Computed values

r2SCAN run on wurtzite-stannite Cu2MnGeS4 finished: density = 4.18 g/cm³, energy above competing phases = 0 meV/atom, cohesive energy = 3.93 eV/atom; vs experimental value: density = 4.0999 g/cm³ (orthorhombic, X-ray density)
r2SCAN+U run on Li3CoFeO5 (space group P21) finished: energy of formation = -1.7 eV/atom